Q: What does r2SCAN+rVV10 give for NaBa2LaS4 (P2/m)?
A: The unit cell volume (8 atoms) is 230.1 Å³.

Q: What does MACE-MPA-0 (machine-learned potential) give for tetragonal perovskite SrRuO3 (I4/mcm)?
A: The conventional cell volume (Z = 4) is 251.0 Å³.